Computed values

Q: What does DFT (PBEsol) give for GaAs (+1.5% shear, axes [110] and [001])?
A: The hole effective mass (harmonic mean over directions) is 0.059 mₑ, the E(ε) − E(0) is 0.846 meV per atom and the σ_shear is 0.797 GPa.
In the lab, unstrained GaAs (F-43m) shows a hole mass of 0.5 m_e (averaged).

Task: estimate the RPBE result for 3C-SiC.
Answer: hole effective mass (harmonic mean over directions) 0.492 mₑ
Experimentally, SiC (F-43m) has a hole mass of 0.45 m_e (3C).